First-principles data

r2SCAN+U+rVV10 predicts that CrVO5 (P4/n, #85) has a total spin moment per formula unit of 0.00 μB. rMGGAC gives CuAl2-type iron digermanide (remark: other calculations of this phase find no net moment) a total spin moment of 1.81 μB per formula unit.